Q: What does r2SCAN give for intermetallic Hf2Pd9Bi (P4/mmm, No. 123)?
A: The E_above_hull is 5 meV/atom, the cohesive energy per atom is 4.99 eV atom⁻¹, the Fermi-level density of states is 0.28 per eV per atom, the γ_bare is 8.0 mJ/(mol K²), the D_calc is 12.95 g/cm3 and the heat of formation with spin-orbit effects included is -0.650 eV atom⁻¹.

Q: What does r2SCAN+rVV10 give for La3 S3 Se1 (R-3, No. 148)?
A: The E_above_hull is 76 meV/atom, the cohesive energy per atom is 5.92 eV atom⁻¹, the Fermi-level density of states is 0.43 per eV per atom, the γ_bare is 7.14 mJ/(mol K²) and the D_calc is 5.11 g/cm3.

Q: What does r2SCAN give for scandium bismuth arsenide (Sc2BiAs) (R-3m, No. 166)?
A: The E_above_hull is 31 meV/atom, the cohesive energy per atom is 4.49 eV atom⁻¹, the Fermi-level density of states is 0.18 per eV per atom, the γ_bare is 1.76 mJ/(mol K²), the D_calc is 6.57 g/cm3 and the heat of formation with spin-orbit effects included is -1.186 eV atom⁻¹.

Q: What does r2SCAN give for chalcopyrite CuBSe2 (I-42d)?
A: The S_vib at 50 K is 10.0 J/(mol K), the S_vib at 100 K is 33.6 J/(mol K), the S_vib at 200 K is 76.4 J/(mol K), the S_vib at 298 K is 108.4 J/(mol K), the S_vib at 600 K is 172.0 J/(mol K) and the S_vib at 1000 K is 221.6 J/(mol K).

Q: What does r2SCAN give for calcium copper oxide (CaCu6O8) (Fm-3m, No. 225)?
A: The S_vib at 50 K is 14 J/(mol K), the S_vib at 100 K is 58 J/(mol K), the S_vib at 200 K is 174 J/(mol K), the S_vib at 298 K is 278 J/(mol K), the S_vib at 600 K is 506 J/(mol K) and the S_vib at 1000 K is 688 J/(mol K).

Q: What does r2SCAN give for scandium zinc gallium germanide (Sc3ZnGa3Ge2) (P-62m, No. 189)?
A: The E_above_hull is 58 meV/atom, the cohesive energy per atom is 3.89 eV atom⁻¹, the Fermi-level density of states is 0.40 per eV per atom, the γ_bare is 8.46 mJ/(mol K²) and the D_calc is 5.83 g/cm3.

Q: What does r2SCAN give for ScNbW4 (F-43m)?
A: The E_above_hull is 59 meV/atom, the cohesive energy per atom is 7.04 eV atom⁻¹, the Fermi-level density of states is 0.34 per eV per atom, the γ_bare is 4.80 mJ/(mol K²), the D_calc is 13.56 g/cm3 and the heat of formation with spin-orbit effects included is 0.028 eV atom⁻¹.

Task: estimate the PBEsol+DMFT result for intermetallic NiRu (P4/mmm, No. 123).
Answer: electronic heat capacity coefficient 6.870 mJ/(mol K²)

Task: estimate the r2SCAN result for co-substituted Au2Ga (Ni on 8/16 Au sites, Pb on 2/8 Ga sites) (remark: it fails the test of stability).
Answer: relative volume of formation -4.94 %, formation energy relative to the pure elements -0.124 eV/atom and energy relative to competing phases 0.11 eV/atom

Q: What does r2SCAN give for Ag2 Ba1 S3 Se1 Si1 (Cm, No. 8)?
A: The heat capacity Cv at 50 K is 79.2 J/(mol K), the heat capacity Cv at 100 K is 127.2 J/(mol K), the heat capacity Cv at 200 K is 167.2 J/(mol K), the heat capacity Cv at 298 K is 182.4 J/(mol K), the heat capacity Cv at 600 K is 194.4 J/(mol K) and the heat capacity Cv at 1000 K is 197.6 J/(mol K).

Task: estimate the r2SCAN result for yttrium gallium garnet (Y3Ga5O12).
Answer: heat capacity Cv at 50 K 42 J/(mol K), heat capacity Cv at 100 K 142 J/(mol K), heat capacity Cv at 200 K 298 J/(mol K), heat capacity Cv at 298 K 380 J/(mol K), heat capacity Cv at 600 K 462 J/(mol K) and heat capacity Cv at 1000 K 484 J/(mol K)

Task: estimate the r2SCAN result for intermetallic Ca3LaZn8 (R3m, No. 160).
Answer: E_above_hull 48 meV/atom, cohesive energy per atom 2.12 eV atom⁻¹, Fermi-level density of states 0.49 per eV per atom, γ_bare 13.8 mJ/(mol K²) and D_calc 5.41 g/cm3

Q: What does r2SCAN+rVV10 give for yttrium silver telluride (YAg3Te3) (R-3, No. 148)?
A: The heat capacity Cv at 50 K is 101.5 J/(mol K), the heat capacity Cv at 100 K is 147.7 J/(mol K), the heat capacity Cv at 200 K is 167.3 J/(mol K), the heat capacity Cv at 298 K is 170.8 J/(mol K), the heat capacity Cv at 600 K is 173.6 J/(mol K) and the heat capacity Cv at 1000 K is 174.3 J/(mol K).

Task: estimate the PBEsol+DMFT result for vanadium phosphide (VP) (Pnma, No. 62).
Answer: electronic heat capacity coefficient 2.280 mJ/(mol K²)

Task: estimate the r2SCAN result for metavariscite (AlPO4·2H2O).
Answer: S_vib at 50 K 6 J/(mol K), S_vib at 100 K 25 J/(mol K), S_vib at 200 K 78 J/(mol K), S_vib at 298 K 131 J/(mol K), S_vib at 600 K 264 J/(mol K) and S_vib at 1000 K 384 J/(mol K)
When AlPO4(H2O)2 (variscite, Pbca) is measured, the standard entropy is 134.5 J/(mol K) (298 K).

Q: What does r2SCAN+rVV10 give for non-crystalline In-Ga-Al-Zn-O (cation ratio In:Ga:Al:Zn = 43:37:13:7) (remark: a learned potential made the glass)?
A: The vibrational contribution to the entropy at room temperature is 2.43 k_B per atom and the ZPVE is 68.1 meV/atom.